NbFeAs [P-62m] | HISS (remark: not the ground state) | magnetic moment: 2.62 μB per formula unit
triclinic ScHfC₂N₅ [P1̄] | HSE06+D3 | magnetic moment: 0.00 μB per formula unit
rhombohedral GdBiS₃ [R3c] | r2SCAN+rVV10 (remark: the magnetic order is undecided) | magnetic moment: 7.0 μB per formula unit
hexagonal Na₂ZnMnO₄ [P6̄m2] | PW91 (remark: another spin order may be lower) | magnetic moment: 2.92 μB per formula unit
monoclinic MnPt₅ [C2/m] | BLYP (remark: not the ground state) | magnetic moment: 4.24 μB per formula unit
orthorhombic Y₁₃N₁₅ [Cmmm] | r²SCAN | magnetic moment: 0.00 μB per formula unit
CaAgGe [Pnma] | r²SCAN | magnetic moment: 0.00 μB per formula unit
B19 TiAu martensite | LDA | magnetic moment: 0.47 μB per formula unit
orthorhombic HoNi₅Si₃ [Pnma] | r²SCAN (remark: 4f moments left out) | magnetic moment: 0.00 μB per formula unit
monoclinic FeO (iron(II) oxide) [C2/c] | r2SCAN+U | magnetic moment: 0.00 μB per formula unit
tetragonal Sc₂BeC₂ [I4/mmm] | GGA-PBE | magnetic moment: 0.00 μB per formula unit
trigonal Na₂SO₃ (sodium sulfite) [P3̄] | r2SCAN+rVV10 | magnetic moment: 0.00 μB per formula unit
LaAsO3 [P21/c] | HSE | magnetic moment: 0.00 μB per formula unit
HoGaO3 [Pnma] | r2SCAN+U (remark: 4f moments left out) | magnetic moment: 0.00 μB per formula unit
L12 scandium trialuminide [Pm3̄m] | LDA | magnetic moment: 0.00 μB per formula unit
orthorhombic LaCo₂SnN [Cmcm] | r²SCAN | magnetic moment: 0.00 μB per formula unit